Calculated properties

ScAlN₂(100) (Pmc2₁) [wurtzite (11-20)] covered by Ta₂B(101) (I4/mcm) | r²SCAN+rVV10 (remark: this method failed a lab check: work of separation) | work of separation: 2.93 J/m²
I4/mmm La2BiO2(101) on Fm-3m Na2Te(110) | r²SCAN+rVV10 (remark: this method failed a lab check: work of separation) | work of separation: 0.625 J/m²
P-62m TaN(10-11) on P-43m Cu3VSe4(110) | r²SCAN+rVV10 (remark: this method failed a lab check: work of separation) | work of separation: 1.29 J/m²
Cu(110) (Fm-3m) covered by Th(110) (Fm-3m), coincidence cell 2 | r²SCAN+rVV10 | work of separation: 3.02 J/m² | shortest distance across: 2.86 Å | contact potential: -1.38 eV
Ag(111) deposited on Ca-ended CaTiO₃(010) | r²SCAN+rVV10 (remark: this method failed a lab check: a work of adhesion's change between two substrates) | work of separation: 0.72 J/m² | work of adhesion (at most twice the metal's surface energy): 0.72 J/m² | contact angle: 115 degrees
SrTiO₃(100) (Pm-3m) covered by Pd(100) (Fm-3m) | r²SCAN+rVV10 (remark: this method failed a lab check: work of separation) | work of separation: 1.87 J/m²
Ba₂ZnN₂(001) (I4/mmm) covered by ZnIn₂Se₄(100) (I-4) | r²SCAN+rVV10 | work of separation: 1.14 J/m² | shortest distance across: 3.30 Å | interface dipole: 3.43 eV
P63/mmc C(0001) on P63/mmc WS2(0001) | r²SCAN+rVV10 (remark: this method failed a lab check: work of separation) | work of separation: 0.375 J/m²